hafnium triselenide (P2₁/m) was studied in r2SCAN+D3(BJ), where its unit cell volume (8 atoms) equals 187.5 Å³.
Within PET-OMAD-S (machine-learned potential), SbB₃O₆ (C2) is found to have a unit cell volume of 224.5 Å³ and a number of atoms in the cell of 20.
HfSc₂Mg (P4/mmm) was studied in HSE, where its unit cell volume equals 94.48 Å³, its number of formula units Z equals 1 and its volume per atom equals 23.62 Å³.
Hf2FeN (R3m) was studied in GGA-PBEsol, where its unit cell volume (hexagonal axes) equals 164.9 Å³ and its number of atoms in the cell equals 12.
Within r²SCAN, CaB₂S₄ (R3c) is found to have a unit cell volume (hexagonal axes) of 2602 Å³ and a number of formula units Z of 18.
Within GGA-PBE, Sr2InTaO6 (C2/m) is found to have a unit cell volume of 277.2 Å³ and a number of atoms in the cell of 20.
Co₃VS₄ (P4̄3m) was studied in GGA-PBEsol, where its unit cell volume (Z = 1) equals 128.5 Å³.
Within PET-MAD-S 1.6 (machine-learned potential), Ru₂RbGe₂ (Fddd) is found to have a unit cell volume of 869.8 Å³, a number of atoms in the cell of 40 and a volume per atom of 21.75 Å³.
Within HSE, AlLiRb₂F₆ (P3̄m1) is found to have a unit cell volume (10 atoms) of 152.1 Å³.
sodium fluoride (Cmme) was studied in r2SCAN+rVV10, where its unit cell volume (152 atoms) equals 2090 Å³ and its volume per atom equals 13.75 Å³.
Within GGA-PBE, InGa2Al3N6 (P3m1) is found to have a unit cell volume of 142.3 Å³ and a number of atoms in the cell of 12.
Within rVV10, In₂Y₂Se₃S₃ (Cm) is found to have a unit cell volume of 554.6 Å³ and a number of formula units Z of 2.